When CoNi4Si10 (cobalt nickel silicide) [Immm] is calculated with GFN1-xTB (tight binding), the conventional cell volume is 438.9 Å³ and the number of atoms in the cell is 30.
We ran HSE06 on Rb2LiNF6 [Fm-3m] and found that its conventional cell volume (Z = 4) is 528.5 Å³ and its volume per atom is 13.21 Å³.
We ran r²SCAN on B2AsP [Cmmm] and found that its conventional cell volume (Z = 4) is 213.6 Å³.
When graftonite Fe3(PO4)2 is calculated with r2SCAN+U, the conventional cell volume (Z = 4) is 605.8 Å³.
We ran PET-OMAD-S (machine-learned potential) on MgZnS2 (magnesium zinc sulfide) [Pm] and found that its conventional cell volume is 83.38 Å³ and its number of formula units Z is 1.
When TiSiO4 [F-43m] is calculated with MACE-MPA-0+D3(BJ) (machine-learned potential), the conventional cell volume (24 atoms) is 497.2 Å³.
When Cd4Se2STe [Amm2] is calculated with GGA-PBE, the conventional cell volume is 486.1 Å³ and the number of formula units Z is 2.
We ran r2SCAN+rVV10 on Gd4SiCl6 [Pbam] and found that its conventional cell volume (22 atoms) is 680.5 Å³.
When Al4GaP3Se3 [Pmm2] is calculated with HSEsol, the conventional cell volume is 241.7 Å³ and the number of formula units Z is 1.
We ran r2SCAN+rVV10 on AgCuSe (silver copper selenide) [P4/nmm] and found that its conventional cell volume is 103.4 Å³ and its number of atoms in the cell is 6.
When PbHg4Te5 [I-4m2] is calculated with vdW-DF3-opt2, the conventional cell volume is 761.8 Å³ and the number of formula units Z is 2.
When Ca2InO3Cl [P4/nmm] is calculated with r2SCAN+D3(BJ), the conventional cell volume is 222.1 Å³ and the number of formula units Z is 2.
When Cu3Y3SeS5 [P31m] is calculated with GGA-PBEsol, the conventional cell volume is 270.5 Å³ and the number of atoms in the cell is 12.
When PbHgSeTe [R3m] is calculated with LDA, the conventional cell volume (hexagonal axes) is 436.0 Å³ and the number of atoms in the cell is 12.
We ran SevenNet-0 (machine-learned potential) on CdHgGa2Al2Te8 [C2] and found that its conventional cell volume (28 atoms) is 939.9 Å³.
When Hg2Cd2S3Se [P3m1] is calculated with Stillinger-Weber (force field), the conventional cell volume (8 atoms) is 205.5 Å³.